{"formula": "La3Y2(10-11) surface", "sg": "R-3m", "case": "thickness t = 9.3 Å", "xc": "r2SCAN", "work function φ [eV]": 3.07}
{"formula": "PaSn4", "sg": "I4/m", "case": "(112) surface", "xc": "r2SCAN", "work function φ [eV]": 4.19}
{"formula": "LaIr2GaP", "sg": "P4/nmm", "case": "(001) surface, ending in P over 2 Ir", "xc": "r2SCAN", "work function φ [eV]": 4.74}
{"formula": "PdCu2Sn2(11-20) surface", "sg": "P-6m2", "case": "thickness t = 8.8 Å", "xc": "r2SCAN+SOC", "work function φ [eV]": 4.64}
{"formula": "PtSi3P2(014) surface", "sg": "P1", "case": "Si0.5P0.5 (out of PtSi3P2) termination above PtSi3P2", "xc": "r2SCAN", "work function φ [eV]": 5.10}
{"formula": "Ir2P", "sg": "Fm-3m", "case": "(100) surface", "xc": "r2SCAN", "work function φ [eV]": 5.12}
{"formula": "TbCu4Au(100) surface", "sg": "F-43m", "case": "Tb termination above 2 Cu", "xc": "r2SCAN", "work function φ [eV]": 2.71}
{"formula": "Ba3Zn6Si4TeO20(110) surface", "sg": "C2/m", "case": "O termination above Zn (out of ZnO) and O", "xc": "r2SCAN", "work function φ [eV]": 6.54}
{"formula": "MoVC2", "sg": "P-3m1", "case": "(10-10) surface, 9.9 Å film", "xc": "r2SCAN", "work function φ [eV]": 4.59}
{"formula": "Ta2W5(10-17) surface", "sg": "R-3m", "xc": "LDA", "work function φ [eV]": 4.98}
{"formula": "ScHf5C6(010) surface", "sg": "C2/m", "case": "thickness t = 14.7 Å", "xc": "optB88-vdW", "work function φ [eV]": 3.71}
{"formula": "CaLa2Ni2(100) surface", "sg": "Cmmm", "case": "thickness t = 8.3 Å", "xc": "HSE06", "work function φ [eV]": 2.30}
{"formula": "Ta3Al2Si4", "sg": "Fddd", "case": "(131) surface", "xc": "r2SCAN", "work function φ [eV]": 4.48}
{"formula": "ScHf3(0001) surface", "sg": "P6_3/mmc", "xc": "r2SCAN", "work function φ [eV]": 4.30}
{"formula": "ZrTiGe(001) surface", "sg": "P4/nmm", "xc": "r2SCAN", "work function φ [eV]": 3.19}
{"formula": "ZrAuGa(10-10) surface", "sg": "P-6m2", "case": "half a plane of Au termination above Ga", "xc": "r2SCAN", "work function φ [eV]": 4.31}
{"formula": "Fe3B4(001) surface", "sg": "Immm", "case": "Fe termination above B", "xc": "r2SCAN", "work function φ [eV]": 4.13}
{"formula": "Sc3CuO", "sg": "P4/mbm", "case": "(110) surface, ending in Sc2Cu2 over Sc", "xc": "r2SCAN", "work function φ [eV]": 3.10}
{"formula": "LaMgPt", "sg": "P-62m", "case": "(0001) surface, ending in Mg3Pt2 over La3Pt", "xc": "r2SCAN", "work function φ [eV]": 3.47}
{"formula": "Sr13Rh2", "sg": "P-1", "case": "(111) surface, ending in Sr over Sr, Sr, Sr, Sr, Sr and Rh", "xc": "r2SCAN", "work function φ [eV]": 2.46}
{"formula": "La5Sb4S(001) surface", "sg": "I4/m", "xc": "r2SCAN+rVV10", "work function φ [eV]": 3.40}
{"formula": "ScC", "sg": "Pnma", "case": "(111) surface", "xc": "r2SCAN", "work function φ [eV]": 2.99}
{"formula": "Li3MgGa2(11-20) surface", "sg": "P6_3/mmc", "xc": "r2SCAN", "work function φ [eV]": 3.84}
{"formula": "tetragonal dichromium boride(101) surface", "case": "thickness t = 8.1 Å", "xc": "MVS", "work function φ [eV]": 4.26, "expt.": "Cr2B (Fddd): work function = 2.46 eV (extrapolated to 0 K from linear high-temperature dependence)"}